First-principles data

* AuSi4 (Ccce): GGA-PBEsol unit-cell volume 319.5 Å³, number of formula units Z 4
* CsI2Br (Pnma): r²SCAN+D4 unit-cell volume (16 atoms) 706.3 Å³, volume per atom 44.14 Å³
* Pb3S2Te (P-3m1): r²SCAN unit-cell volume (6 atoms) 175.1 Å³, volume per atom 29.18 Å³
* Ba2AgSb (Fm-3m): PBE+D3(BJ) unit-cell volume (16 atoms) 559.2 Å³